Calculated properties

According to r²SCAN+rVV10, Cs3CeAc3Se8 (space group R-3m) has a mean net atomic charge of Cs from Bader analysis of 0.80 e, a mean net atomic charge of Ce from Bader analysis of 1.88 e, a mean net atomic charge of Ac from Bader analysis of 2.01 e and a mean net atomic charge of Se from Bader analysis of -1.29 e.
At the r²SCAN+U level, MnGaAlO4 (space group Cmcm) shows a mean net atomic charge of Mn from Bader analysis of 1.57 e, a mean net atomic charge of Ga from Bader analysis of 1.90 e, a mean net atomic charge of Al from Bader analysis of 2.55 e and a mean net atomic charge of O from Bader analysis of -1.50 e.
At the r²SCAN level, Rh2PtZn4 (space group I4/mmm) shows a mean net atomic charge of Rh from Bader analysis of -0.55 e, a mean net atomic charge of Pt from Bader analysis of -0.86 e and a mean net atomic charge of Zn from Bader analysis of 0.49 e.
According to r²SCAN, Pd6PtAu (space group C2/m) has a mean net atomic charge of Pd from Bader analysis of 0.06 e, a mean net atomic charge of Pt from Bader analysis of -0.20 e and a mean net atomic charge of Au from Bader analysis of -0.17 e.
According to r²SCAN, Nb5Mo (space group Cmmm) has a mean net atomic charge of Nb from Bader analysis of 0.14 e and a mean net atomic charge of Mo from Bader analysis of -0.69 e.
According to r²SCAN, Sc3RhZn8 (space group R3m) has a mean net atomic charge of Sc from Bader analysis of 1.49 e, a mean net atomic charge of Rh from Bader analysis of -0.89 e and a mean net atomic charge of Zn from Bader analysis of -0.45 e.
According to r²SCAN+U, Cs2NpF8 (space group I4/mmm) has a mean net atomic charge of Cs from Bader analysis of 0.96 e, a mean net atomic charge of Np from Bader analysis of 3.21 e and a mean net atomic charge of F from Bader analysis of -0.64 e.
At the r²SCAN level, Tl2Ti4O9 (space group C2/m) shows a mean net atomic charge of Tl from Bader analysis of 0.79 e, a mean net atomic charge of Ti from Bader analysis of 2.30 e and a mean net atomic charge of O from Bader analysis of -1.20 e.